DFT results

BaCaRu2O8 (R-3) was studied in r2SCAN meta-GGA, where its phonon entropy Sph(50 K) equals 44 J/(mol K), its phonon entropy Sph(100 K) equals 115 J/(mol K), its phonon entropy Sph(200 K) equals 235 J/(mol K), its phonon entropy Sph(298 K) equals 323 J/(mol K), its phonon entropy Sph(600 K) equals 504 J/(mol K) and its phonon entropy Sph(1000 K) equals 649 J/(mol K).

Within r2SCAN meta-GGA, skutterudite LaRu4As12 is found to have a phonon entropy Sph(50 K) of 37 J/(mol K), a phonon entropy Sph(100 K) of 150 J/(mol K), a phonon entropy Sph(200 K) of 366 J/(mol K), a phonon entropy Sph(298 K) of 517 J/(mol K), a phonon entropy Sph(600 K) of 802 J/(mol K) and a phonon entropy Sph(1000 K) of 1017 J/(mol K).

Li2RhIn (F-43m) was studied in r2SCAN meta-GGA, where its phonon entropy Sph(50 K) equals 13.2 J/(mol K), its phonon entropy Sph(100 K) equals 38.0 J/(mol K), its phonon entropy Sph(200 K) equals 82.8 J/(mol K), its phonon entropy Sph(298 K) equals 116.4 J/(mol K), its phonon entropy Sph(600 K) equals 182.0 J/(mol K) and its phonon entropy Sph(1000 K) equals 232.0 J/(mol K).

GdS2 (P2_1/c) was studied in r2SCAN meta-GGA, where its phonon entropy Sph(50 K) equals 9.3 J/(mol K), its phonon entropy Sph(100 K) equals 30.0 J/(mol K), its phonon entropy Sph(200 K) equals 66.9 J/(mol K), its phonon entropy Sph(298 K) equals 93.3 J/(mol K), its phonon entropy Sph(600 K) equals 143.4 J/(mol K) and its phonon entropy Sph(1000 K) equals 180.9 J/(mol K).